First-principles data

r2SCAN meta-GGA gives La1 Rh1 [Cmcm, orthorhombic] a volume of the conventional unit cell of 188.8 Å³ and a number of formula units Z of 4.

HSE06 hybrid DFT gives Pb1 Se3 Te1 Zn3 [Imm2, orthorhombic] a volume of the conventional unit cell of 876.6 Å³ and a number of formula units Z of 4.

r2SCAN meta-GGA gives Nb1 P1 [Fm-3m, cubic] a volume of the conventional unit cell (8 atoms) of 129.8 Å³.

DFT (PBE) predicts that dehydroxylated pyrophyllite (Al2Si4O11) has a volume of the conventional unit cell (Z = 1) of 245.1 Å³ and a volume per atom of 14.42 Å³.